Computed values

At the DFT-HSE06 level, Tl2SrO2 [P-3m1] shows a calculated band gap E_g of 2.48 eV. According to DFT-r2SCAN, InBN2 [P-4m2] (-3% biaxial strain in the (001) plane) has a calculated band gap E_g of 1.01 eV. At the DFT-r2SCAN level, ZnNi(CN)4 [P42/mmc] shows a high-frequency dielectric constant of 1.79, a lowest zone-center optical phonon frequency of 53 1/cm and a frequency of the highest optical mode at the Γ point (LO–TO splitting included) of 2273 1/cm. At the r²SCAN+D4 level, AgI [Pc] shows a formation energy per atom of -0.24 eV per atom. Measurements on AgI (phase not stated) find a formation enthalpy of -14.99 kcal/mol (calorimetry).